[PBEsol+DMFT] TaCo2Al (space group Fm-3m), -0.75% uniaxial strain along [110]: Sommerfeld coefficient = 19.928 mJ/(mol K²)
[PBEsol+DMFT] rhombohedral InNiO₃ (space group R3c, #161), (112̄0) slab, slab thickness = 7.8 Å: Sommerfeld coefficient = 19.700 mJ/(mol K²)
[PBEsol+DMFT] hexagonal Sc₃Ru₃BP₂ (space group P6̄2m, #189): Sommerfeld coefficient = 4.104 mJ/(mol K²)
[PBEsol+DMFT] tetragonal ScRhPt₂ (space group P4/mmm, #123): Sommerfeld coefficient = 8.152 mJ/(mol K²)